DFT results

Compound	Symmetry	Theory	Remark	Result
Ti6Ga2S	Fm-3m	MACE-MPA-0 (machine-learned potential)	-	cell volume 611.9 Å³; number of atoms in the cell 36
intermetallic MnGa₄	Im-3m, No. 229	rSCAN	-	cell volume 172.1 Å³; number of atoms in the cell 10
CaTiN2O8	C2/m	r2SCAN	-	cell volume (24 atoms) 259.4 Å³
ordered Mo₀.₇₅W₀.₂₅O₃	P1, No. 1	r2SCAN+SOC	-	cell volume (16 atoms) 211.3 Å³; volume per atom 13.21 Å³
mercury lead oxide (HgPbO₃)	R32, No. 155	PBE+D3	-	cell volume (hexagonal axes) 456.3 Å³; number of formula units Z 6
CaCoRuAs2	I-4m2	r2SCAN	-	cell volume (Z = 2) 176.8 Å³
PbSnSSe	Pmm2	optB88-vdW	-	cell volume 114.4 Å³; number of atoms in the cell 4
intermetallic ZrRuCoGa	F-43m, No. 216	HSE06	-	cell volume 230.3 Å³; number of atoms in the cell 16; volume per atom 14.39 Å³
Sc3HfRh4SbTe3	P-42m	r2SCAN+rVV10	-	cell volume 245.2 Å³; number of atoms in the cell 12
intermetallic BaSr₂Ga	P4mm, No. 99	r2SCAN	-	cell volume (4 atoms) 177.1 Å³
zinc-blende CdO	-	r2SCAN+rVV10	-	cell volume (Z = 4) 129.0 Å³
GeSb₂Se₄	I-4m2, No. 119	LDA	-	cell volume (Z = 2) 350.4 Å³
uranium nickel germanide (UNi₂Ge₂)	I4/mmm, No. 139	HSE06	not the ground state	cell volume 159.5 Å³; number of atoms in the cell 10; volume per atom 15.95 Å³
ordered Cd₀.₇₅Mg₀.₂₅Se₀.₇₅Te₀.₂₅	P3m1, No. 156	r2SCAN	-	cell volume (8 atoms) 239.5 Å³; volume per atom 29.93 Å³
lanthanum gallium oxide (La₂GaO₂)	I4/mmm, No. 139	r2SCAN	-	cell volume 226.0 Å³; number of atoms in the cell 10; volume per atom 22.60 Å³
cubic SiP₂O₇	Pa-3, No. 205	SCAN	-	cell volume (40 atoms) 446.4 Å³; volume per atom 11.16 Å³
tetragonal BaTiO₃	P4mm, No. 99	revPBE	-	cell volume 69.52 Å³; number of formula units Z 1
KSr₂AsCl₂	P-6m2, No. 187	PBE+D3(BJ)	-	cell volume (6 atoms) 186.7 Å³
MgY2Se4	R-3m	rVV10	-	cell volume (hexagonal axes, 21 atoms) 648.6 Å³
intermetallic La₂Er₂In₃Al	Fmm2, No. 42	r2SCAN	-	cell volume 878.4 Å³; number of formula units Z 4
zirconium chromium nitride (ZrCrN₂)	P4/mmm, No. 123	PBEsol	-	cell volume 41.98 Å³; number of formula units Z 1
barium magnesium tungsten nitride (BaMg₂WN₄)	P3₁21, No. 152	r2SCAN	-	cell volume 361.9 Å³; number of atoms in the cell 24
In₂SiSe₅	P-1, No. 2	r2SCAN+rVV10	-	cell volume (32 atoms) 895.0 Å³
intermetallic Cs₄TlBi₃	P2₁/c, No. 14	r2SCAN+rVV10	-	cell volume (32 atoms) 1463 Å³
lutetium yttrium nickel antimonide (LuY₂Ni₃Sb₃)	P3m1, No. 156	PET-MAD-S 1.6+D3(BJ) (machine-learned potential)	-	cell volume (9 atoms) 183.5 Å³
barium silver molybdenum oxide (Ba₄AgMo₅O₂₀)	P-1, No. 2	r2SCAN+U	-	cell volume 967.2 Å³; number of atoms in the cell 60
WTeCrMoSe₁₂	P4, No. 75	PET-OMAD-S (machine-learned potential)	-	cell volume (16 atoms) 474.5 Å³; volume per atom 29.65 Å³
SrNdZnTaO6	F-43m	PBE	not the ground state	cell volume 520.4 Å³; number of formula units Z 4
intermetallic Ag₃Cu	P4/mmm, No. 123	r2SCAN	-	cell volume 63.49 Å³; number of atoms in the cell 4
calcium zirconium oxide (CaZr₂O₅)	P2₁/c, No. 14	HSE06	-	cell volume (Z = 4) 357.8 Å³
BaSiS₃	C2/m, No. 12	HSE06	-	cell volume (20 atoms) 511.8 Å³
zinc-blende SiGe	F-43m	LDA	-	cell volume 164.7 Å³; number of formula units Z 4